Simulation summary

CaCrRhP2 in I-4m2; r²SCAN; Fermi-level DOS projected onto Ca 3d orbitals (per eV per Ca atom): 0.15; Fermi-level DOS projected onto Cr 3d orbitals (per eV per Cr atom): 0.77; Fermi-level DOS projected onto Rh 4d orbitals (per eV per Rh atom): 0.49; Fermi-level DOS projected onto P 3p orbitals (per eV per P atom): 0.20
Y4NiS3 in P2/c; r²SCAN; Fermi-level DOS projected onto Y 4d orbitals (per eV per Y atom): 0.57; Fermi-level DOS projected onto Ni 3d orbitals (per eV per Ni atom): 0.28; Fermi-level DOS projected onto S 3p orbitals (per eV per S atom): 0.047
Sc6WTe2 in P-62m; r²SCAN; Fermi-level DOS projected onto Sc 3d orbitals (per eV per Sc atom): 1.02; Fermi-level DOS projected onto W 5d orbitals (per eV per W atom): 0.52; Fermi-level DOS projected onto Te 5s orbitals (per eV per Te atom): 0.008; Fermi-level DOS projected onto Te 5p orbitals (per eV per Te atom): 0.066
L12 Pt3In in Pm-3m; r²SCAN; Fermi-level DOS projected onto Pt 5d orbitals (per eV per Pt atom): 0.87; Fermi-level DOS projected onto In 5s orbitals (per eV per In atom): 0.17; Fermi-level DOS projected onto In 5p orbitals (per eV per In atom): 0.10